Q: What does r2SCAN+rVV10 give for Ca5Y3Se8 [R-3m]?
A: The CIELAB lightness L* is 31, the a* (CIELAB colour) is 0.00, the b* (CIELAB color) is -17 and the colour coordinate C* (CIELAB) is 17.

Task: estimate the r2SCAN result for Na3Ba3SbBi2 [P-62m].
Answer: elastic stiffness constant C44 22.77 GPa, Voigt-Reuss-Hill Poisson ratio ν_VRH 0.215, polycrystalline longitudinal sound velocity 3.165 km/s, polycrystalline shear wave velocity 1.906 km/s and Debye temperature from elastic constants 188.5 K

Q: What does r2SCAN give for Ta4Co5As5 [I-4]?
A: The electric field gradient V_zz at Ta is -2.33 ×10²¹ V/m², the tantalum electric field gradient (EFG) asymmetry parameter is 0.96, the abs(C_Q) for Ta is 179 MHz and the highest-frequency Ta NQR line is 34.5 MHz.

Q: What does PBEsol give for Na2Ti2Sb2O [I4/mmm]?
A: The formation energy from the elements is -1.12 eV atom⁻¹.

Q: What does r2SCAN+SOC give for electrons as charge carriers in Sr3LaTa3O12 [R3m]?
A: The Seebeck coefficient S at T = 300 K and doping concentration 1e+18 cm⁻³ is -574 uV/K, the Seebeck coefficient S at T = 300 K and doping concentration 1e+19 cm⁻³ is -379 uV/K, the Seebeck coefficient S at T = 300 K and doping concentration 1e+20 cm⁻³ is -206 uV/K and the Seebeck coefficient S at T = 300 K and doping concentration 1e+21 cm⁻³ is -78 uV/K.

Q: What does r2SCAN give for PdZn2Al [P4/mmm]?
A: The abs. cross section per particle volume (small sphere in water, 400–700 nm) is 18 μm²/μm³ and the abs. cross section per particle volume (small sphere in water, 700–1350 nm) is 4.1 μm²/μm³.

Q: What does r2SCAN+rVV10 give for Nb2MoTe6 [C2/m]?
A: The abs. cross section per particle volume (small sphere in water, 400–700 nm) is 9.0 μm²/μm³ and the abs. cross section per particle volume (small sphere in water, 700–1350 nm) is 4.9 μm²/μm³.

Q: What does HSE06+SOC give for electrons as charge carriers in ZrF4 [P21/c]?
A: The Seebeck coefficient S at T = 900 K and doping concentration 1e+18 cm⁻³ is -764 uV/K, the Seebeck coefficient S at T = 900 K and doping concentration 1e+19 cm⁻³ is -566 uV/K, the Seebeck coefficient S at T = 900 K and doping concentration 1e+20 cm⁻³ is -368 uV/K and the Seebeck coefficient S at T = 900 K and doping concentration 1e+21 cm⁻³ is -176 uV/K.

Q: What does optB88-vdW give for NbS [P-6m2] (+0.75% biaxial strain in the (0001) plane)?
A: The DOS near E_F (about ±0.2 eV) is 0.662 states/eV per atom, the mean magnitude of the group velocity on the Fermi surface is 5.324 10⁵ m/s, the elastic strain energy is 1.749 meV/atom and the ⟨σ_∥⟩ (tension positive) is 2.159 GPa.

Q: What does r2SCAN give for Nb2Ga3Ge [C2/m]?
A: The ω_p is 3.05 eV, the root mean square (RMS) electron velocity on the Fermi surface is 3.83 ×10⁵ m/s, the λ × ρ_0 is 22.4 ×10⁻¹⁶ Ω m², the lowest free-carrier plasma energy is 2.05 eV, the largest principal value of ω_p is 3.71 eV and the ρ_0λ along the best axis is 16.0 ×10⁻¹⁶ Ω m².

Q: What does r2SCAN give for SrTeO4 [I41/a]?
A: The hull distance is 48 meV/atom, the crystal binding energy relative to isolated atoms is 4.49 eV atom⁻¹, the mass density is 5.20 g/cm^3 and the formation enthalpy with spin-orbit coupling is -1.903 eV atom⁻¹.

Task: estimate the r2SCAN and r2SCAN+rVV10 result for Ba2TmInSe5 [Cmc21].
Answer: highest polar longitudinal optical phonon frequency 252 1/cm

Q: What does r2SCAN give for PtSnS [Pca21] (remark: signs depend on the cell's orientation)?
A: The electronic EO coefficient r33^el is -1.44 pm/V, the electronic EO coefficient r51^el is 0.29 pm/V, the electronic EO coefficient r42^el is 0.39 pm/V, the electronic EO coefficient r23^el is 0.41 pm/V and the electronic EO coefficient r13^el is 0.30 pm/V.

Q: What does r2SCAN+rVV10 give for cubic C(111) on trigonal La2O3(0001)?
A: The shortest nearest-neighbor distance across the interface is 1.46 angstrom.

Q: What does r2SCAN+rVV10 give for Mg(NH3)2I2 [C2/m]?
A: The stiffness coefficient c11 is 24.7 GPa, the stiffness coefficient c12 is 12.6 GPa, the stiffness coefficient c13 is 9.7 GPa, the stiffness coefficient c22 is 23.7 GPa, the stiffness coefficient c23 is 9.8 GPa and the stiffness coefficient c33 is 38.1 GPa.

Q: What does r2SCAN give for CaMg2SbN [P4/mmm] (at 300 K)?
A: The phonon thermal conductivity in the a direction inside one 100 nm grain is 4.7 W m-1 K-1, the single-grain lattice thermal conductivity κ_l (b axis, 100 nm grain) is 4.7 W m-1 K-1 and the phonon thermal conductivity in the c direction inside one 100 nm grain is 3.1 W m-1 K-1.

Task: estimate the MACE-MPA-0 (machine-learned potential) result for BaSr5O6 [C2/m].
Answer: lowest ω_opt(Γ) (< 0 if imaginary) 86.60 1/cm

Q: What does HSE06 give for Ni5Cu [P4/mmm] (remark: without LO-TO splitting)?
A: The highest phonon wavenumber at q = 0 (without LO–TO splitting) is 290 1/cm.

Q: What does r2SCAN give for TiFe2B4 [Immm]?
A: The logarithmic volume derivative of the magnetic moment is 2.14 and the hydrostatic bulk modulus is 205 GPa.

Task: estimate the r2SCAN+SOC result for p-type carriers in HfTiO4 [P1].
Answer: Seebeck coefficient S at T = 300 K and doping concentration 1e+18 cm⁻³ 704 uV/K, Seebeck coefficient S at T = 300 K and doping concentration 1e+19 cm⁻³ 506 uV/K, Seebeck coefficient S at T = 300 K and doping concentration 1e+20 cm⁻³ 311 uV/K and Seebeck coefficient S at T = 300 K and doping concentration 1e+21 cm⁻³ 136 uV/K

Task: estimate the r2SCAN+U and HSE06 result for Ba2Ni(PO4)2 [P21/c].
Answer: optical dielectric constant 2.84, index of refraction (n) 1.68, double refraction 0.022, reflectance in the transparent region below the gap 0.065, electronic polarizability 17.2 Å³ per formula unit and highest polar longitudinal optical phonon frequency 1169 1/cm

Q: What does r2SCAN give for Ca3AgIn3Sn2 [P-62m]?
A: The density of states at the Fermi level with spin-orbit coupling is 0.21 per eV per atom.

Task: estimate the r2SCAN+rVV10 result for a (10-2)-oriented C9H4MnN2O4 surface [P21/c] (top layer OH, then H).
Answer: surface formation energy 0.24 J/m2

Q: What does r2SCAN+rVV10 give for C7H17EuO11 [P-1]?
A: The stiffness coefficient c45 is -0.1 GPa, the stiffness coefficient c46 is -3.5 GPa and the stiffness coefficient c56 is 0.0 GPa.

Q: What does HSE06 give for a Si substitutional on Al in non-crystalline O0.6Al0.4 (⟨…⟩ over sites) (remark: this method missed its lab check; a learned potential made the glass; only 1 of 6 sites gave a value)?
A: The 0 → -1 charge transition level above the valence band top, atoms fixed in the relaxed structure of charge state 0 is 6.24 eV and the 0 → -1 charge transition level below the conduction band bottom, atoms fixed in the relaxed structure of charge state 0 is -0.69 eV.

Task: estimate the r2SCAN result for YbAgMo2O8 [I-4].
Answer: magnetization M 0.08 Bohr magnetons per atom

Task: estimate the r2SCAN result for the (0001) surface of Nb2V3Cr [R-3m] (ending in 3 V over Nb).
Answer: vacuum work function 4.49 eV

Q: What does HSE06 give for TiAu5 [Cmmm] (at 20 GPa)?
A: The lowest ω_opt(Γ) (< 0 if imaginary) is 74.95 1/cm.

Q: What does HSE06+SOC give for p-type carriers in CaAu2SnSe4 [I222]?
A: The Seebeck coefficient S at T = 900 K and doping concentration 1e+18 cm⁻³ is 599 uV/K, the Seebeck coefficient S at T = 900 K and doping concentration 1e+19 cm⁻³ is 401 uV/K, the Seebeck coefficient S at T = 900 K and doping concentration 1e+20 cm⁻³ is 210 uV/K and the Seebeck coefficient S at T = 900 K and doping concentration 1e+21 cm⁻³ is 66 uV/K.

Q: What does r2SCAN+rVV10 give for cubic LaZn(110) on tetragonal InGaSb2(100) [zincblende (110)] (remark: this method failed a lab check: work of separation)?
A: The separation work is 1.66 J/m2.

Q: What does r2SCAN give for Eu2GeS4 [P21]?
A: The bulk modulus divided by modulus of rigidity is 1.72, the v_l is 3.71 km/s, the transverse speed of sound is 2.12 km/s, the mean sound velocity v_m is 2.36 km/s, the Debye temperature (Θ_D) is 241 K and the amorphous limit of the lattice thermal conductivity is 0.52 W m-1 K-1.

Task: estimate the HSE06 result for Ti2RhNiSb2 [R3m].
Answer: DOS near E_F (about ±0.4 eV) 0.489 states/eV per atom